According to PBEsol, YScO3 (P21/m) (remark: without LO-TO splitting) has an ω_max(Γ) of 617 cm-1.
At the r2SCAN+D3(BJ) level, TiS2 (P63mc) (remark: without LO-TO splitting) shows an ω_max(Γ) of 403 cm-1.
At the HSE06 level, rhombohedral Ni₃B (trinickel boride) (R-3c, No. 167) (at the lattice parameters of Ni₃C) (remark: without LO-TO splitting) shows an ω_max(Γ) of 698 cm-1.
At the PET-OMat-S (machine-learned potential) level, rhombohedral HgCd₄Te₅ (R3m, No. 160) (under 8 GPa) (remark: without LO-TO splitting) shows an ω_max(Γ) of 184 cm-1.
According to r2SCAN, monoclinic AuAg₂Cs₃Cl₆ (C2/m, No. 12) (remark: without LO-TO splitting) has an ω_max(Γ) of 337 cm-1.
At the r2SCAN level, cubic CdPd₇ (Fm-3m, No. 225) (uniaxial strain ε = -1.2% along [110]) (remark: without LO-TO splitting) shows an ω_max(Γ) of 223 cm-1.
At the HSE06+D3 level, montroydite (mercuric oxide) (remark: without LO-TO splitting) shows an ω_max(Γ) of 620 cm-1.
At the r2SCAN level, monoclinic Nb₃Al₅Ga₆MgO₂₄ (Cm, No. 8) (remark: without LO-TO splitting) shows an ω_max(Γ) of 850 cm-1.
At the PBEsol level, monoclinic Hg₄S₃Se (Cm, No. 8) (remark: without LO-TO splitting) shows an ω_max(Γ) of 275 cm-1.
At the rVV10 level, O1-NiO2 (P-3m1) (+1.6% uniaxial strain along [1-100], other dimensions held) (remark: doubtful: it relaxed to a cell whose proportions differ from the given one's by over 8%; without LO-TO splitting) shows an ω_max(Γ) of 604 cm-1.
According to r2SCAN, orthorhombic PdV₄ (Fmmm, No. 69) (remark: without LO-TO splitting) has an ω_max(Γ) of 268 cm-1.
According to r2SCAN, cubic Ca₂Sb₂O₇ (calcium pyroantimonate) (Fd-3m, No. 227) (remark: without LO-TO splitting) has an ω_max(Γ) of 810 cm-1.
According to PBEsol, monoclinic SnZnK₂SeTe₃ (Cm, No. 8) (remark: without LO-TO splitting) has an ω_max(Γ) of 210 cm-1.
At the r2SCAN level, CuInSeS (I212121) (remark: without LO-TO splitting) shows an ω_max(Γ) of 300 cm-1.
According to MACE-MPA-0 (machine-learned potential), hexagonal CuPdLa₂Ge₂ (P-6m2, No. 187) (under 6 GPa) (remark: without LO-TO splitting) has an ω_max(Γ) of 210 cm-1.
At the PBEsol level, hexagonal ScHfB₄ (P6/mmm, No. 191) (remark: without LO-TO splitting) shows an ω_max(Γ) of 830 cm-1.
At the PBEsol level, rhombohedral Ni₆Te₃Se (R3, No. 146) (at the lattice parameters of Pd₆Te₃Se) (remark: without LO-TO splitting) shows an ω_max(Γ) of 203 cm-1.
According to r2SCAN, ScCoC2 (P4/nmm) (remark: without LO-TO splitting) has an ω_max(Γ) of 1202 cm-1.
At the r2SCAN level, orthorhombic InGeF₅ (Immm, No. 71) (remark: has imaginary modes; without LO-TO splitting) shows an ω_max(Γ) of 594 cm-1.
At the r2SCAN level, YGaOSe2 (P4/nmm) (remark: without LO-TO splitting) shows an ω_max(Γ) of 512 cm-1.
At the PBEsol level, orthorhombic SnSc₂P (Cmcm, No. 63) (at the lattice parameters of Sc₂GaP) (remark: without LO-TO splitting) shows an ω_max(Γ) of 405 cm-1.
According to GAM, ScZrNi2 (Fm-3m) (remark: without LO-TO splitting) has an ω_max(Γ) of 255 cm-1.
At the r2SCAN level, orthorhombic Cs₂BiWO₈P (Ibca, No. 73) (remark: without LO-TO splitting) shows an ω_max(Γ) of 1106 cm-1.
According to r2SCAN, hexagonal europium hydroxide (remark: Force constants that were fitted to randomly displaced supercells do give a clearly imaginary mode, which these waves may have missed; without LO-TO splitting) has an ω_max(Γ) of 3796 cm-1.